DFT results

r²SCAN predicts that Mn5Si2 (P41212) has a vibrational entropy S_vib at T = 50 K of 8.4 J/(mol K), a vibrational entropy S_vib at T = 100 K of 44.1 J/(mol K), a vibrational entropy S_vib at T = 200 K of 122.5 J/(mol K), a vibrational entropy S_vib at T = 298 K of 182.0 J/(mol K), a vibrational entropy S_vib at T = 600 K of 296.8 J/(mol K) and a vibrational entropy S_vib at T = 1000 K of 384.3 J/(mol K).

r²SCAN gives P₂Te₂O₉ (Cc) a vibrational entropy S_vib at T = 50 K of 21 J/(mol K), a vibrational entropy S_vib at T = 100 K of 66 J/(mol K), a vibrational entropy S_vib at T = 200 K of 159 J/(mol K), a vibrational entropy S_vib at T = 298 K of 237 J/(mol K), a vibrational entropy S_vib at T = 600 K of 415 J/(mol K) and a vibrational entropy S_vib at T = 1000 K of 566 J/(mol K). As measured, it has a standard entropy of 249.1 J/(mol K) (298 K).

r²SCAN gives CuHo₂B₄O₁₀ (P2₁/c) a vibrational entropy S_vib at T = 50 K of 10 J/(mol K), a vibrational entropy S_vib at T = 100 K of 46 J/(mol K), a vibrational entropy S_vib at T = 200 K of 133 J/(mol K), a vibrational entropy S_vib at T = 298 K of 218 J/(mol K), a vibrational entropy S_vib at T = 600 K of 434 J/(mol K) and a vibrational entropy S_vib at T = 1000 K of 627 J/(mol K).

r2SCAN+rVV10 gives Ge₂SeS₃ (Cm) a vibrational entropy S_vib at T = 50 K of 33.0 J/(mol K), a vibrational entropy S_vib at T = 100 K of 76.2 J/(mol K), a vibrational entropy S_vib at T = 200 K of 145.2 J/(mol K), a vibrational entropy S_vib at T = 298 K of 195.6 J/(mol K), a vibrational entropy S_vib at T = 600 K of 294.0 J/(mol K) and a vibrational entropy S_vib at T = 1000 K of 369.0 J/(mol K).

r2SCAN+U gives pyroxene NaGe₂VO₆ a vibrational entropy S_vib at T = 50 K of 9 J/(mol K), a vibrational entropy S_vib at T = 100 K of 40 J/(mol K), a vibrational entropy S_vib at T = 200 K of 116 J/(mol K), a vibrational entropy S_vib at T = 298 K of 182 J/(mol K), a vibrational entropy S_vib at T = 600 K of 327 J/(mol K) and a vibrational entropy S_vib at T = 1000 K of 447 J/(mol K).

r2SCAN+U predicts that Ga₂Mn₃O₈ (C2/m) has a vibrational entropy S_vib at T = 50 K of 9 J/(mol K), a vibrational entropy S_vib at T = 100 K of 43 J/(mol K), a vibrational entropy S_vib at T = 200 K of 130 J/(mol K), a vibrational entropy S_vib at T = 298 K of 212 J/(mol K), a vibrational entropy S_vib at T = 600 K of 402 J/(mol K) and a vibrational entropy S_vib at T = 1000 K of 558 J/(mol K).

r²SCAN gives Ba₂N₂F (C2/c) a vibrational entropy S_vib at T = 50 K of 20.5 J/(mol K), a vibrational entropy S_vib at T = 100 K of 56.5 J/(mol K), a vibrational entropy S_vib at T = 200 K of 113.5 J/(mol K), a vibrational entropy S_vib at T = 298 K of 154.0 J/(mol K), a vibrational entropy S_vib at T = 600 K of 232.5 J/(mol K) and a vibrational entropy S_vib at T = 1000 K of 294.0 J/(mol K).

r²SCAN gives In₂Zn₅S₈ (I4̄m2) a vibrational entropy S_vib at T = 50 K of 54 J/(mol K), a vibrational entropy S_vib at T = 100 K of 154 J/(mol K), a vibrational entropy S_vib at T = 200 K of 332 J/(mol K), a vibrational entropy S_vib at T = 298 K of 460 J/(mol K), a vibrational entropy S_vib at T = 600 K of 710 J/(mol K) and a vibrational entropy S_vib at T = 1000 K of 897 J/(mol K).

r2SCAN+rVV10 predicts that BaSnOTe (Pnma) has a vibrational entropy S_vib at T = 50 K of 29.2 J/(mol K), a vibrational entropy S_vib at T = 100 K of 70.4 J/(mol K), a vibrational entropy S_vib at T = 200 K of 125.2 J/(mol K), a vibrational entropy S_vib at T = 298 K of 161.2 J/(mol K), a vibrational entropy S_vib at T = 600 K of 228.0 J/(mol K) and a vibrational entropy S_vib at T = 1000 K of 278.4 J/(mol K).

r²SCAN predicts that Ir₂BaB₂ (I4/mmm) has a vibrational entropy S_vib at T = 50 K of 17.0 J/(mol K), a vibrational entropy S_vib at T = 100 K of 50.0 J/(mol K), a vibrational entropy S_vib at T = 200 K of 101.0 J/(mol K), a vibrational entropy S_vib at T = 298 K of 139.0 J/(mol K), a vibrational entropy S_vib at T = 600 K of 217.0 J/(mol K) and a vibrational entropy S_vib at T = 1000 K of 278.0 J/(mol K).

r²SCAN gives Sr2Pd3O8 (C2/m) a vibrational entropy S_vib at T = 50 K of 17 J/(mol K), a vibrational entropy S_vib at T = 100 K of 61 J/(mol K), a vibrational entropy S_vib at T = 200 K of 160 J/(mol K), a vibrational entropy S_vib at T = 298 K of 248 J/(mol K), a vibrational entropy S_vib at T = 600 K of 443 J/(mol K) and a vibrational entropy S_vib at T = 1000 K of 601 J/(mol K).

r2SCAN+rVV10 gives Sr2GeTe2S2 (P21/m) a vibrational entropy S_vib at T = 50 K of 49.7 J/(mol K), a vibrational entropy S_vib at T = 100 K of 118.3 J/(mol K), a vibrational entropy S_vib at T = 200 K of 215.6 J/(mol K), a vibrational entropy S_vib at T = 298 K of 280.0 J/(mol K), a vibrational entropy S_vib at T = 600 K of 398.3 J/(mol K) and a vibrational entropy S_vib at T = 1000 K of 486.5 J/(mol K).

r²SCAN gives MnPF (P-1) a vibrational entropy S_vib at T = 50 K of 6.3 J/(mol K), a vibrational entropy S_vib at T = 100 K of 22.5 J/(mol K), a vibrational entropy S_vib at T = 200 K of 55.5 J/(mol K), a vibrational entropy S_vib at T = 298 K of 80.4 J/(mol K), a vibrational entropy S_vib at T = 600 K of 129.6 J/(mol K) and a vibrational entropy S_vib at T = 1000 K of 167.1 J/(mol K).

r²SCAN predicts that K₂NaAlF₆ (dipotassium sodium aluminum hexafluoride) (Fm3̄m) has a vibrational entropy S_vib at T = 50 K of 20 J/(mol K), a vibrational entropy S_vib at T = 100 K of 74 J/(mol K), a vibrational entropy S_vib at T = 200 K of 176 J/(mol K), a vibrational entropy S_vib at T = 298 K of 254 J/(mol K), a vibrational entropy S_vib at T = 600 K of 413 J/(mol K) and a vibrational entropy S_vib at T = 1000 K of 537 J/(mol K).

r²SCAN gives In₃BiNa₄S₈ (R3̄m) a vibrational entropy S_vib at T = 50 K of 53 J/(mol K), a vibrational entropy S_vib at T = 100 K of 178 J/(mol K), a vibrational entropy S_vib at T = 200 K of 389 J/(mol K), a vibrational entropy S_vib at T = 298 K of 533 J/(mol K), a vibrational entropy S_vib at T = 600 K of 803 J/(mol K) and a vibrational entropy S_vib at T = 1000 K of 1005 J/(mol K).

r²SCAN predicts that epsilon-copper(I) antimonide (Cu3Sb) has a vibrational entropy S_vib at T = 50 K of 24.0 J/(mol K), a vibrational entropy S_vib at T = 100 K of 66.8 J/(mol K), a vibrational entropy S_vib at T = 200 K of 126.8 J/(mol K), a vibrational entropy S_vib at T = 298 K of 164.8 J/(mol K), a vibrational entropy S_vib at T = 600 K of 233.6 J/(mol K) and a vibrational entropy S_vib at T = 1000 K of 284.0 J/(mol K).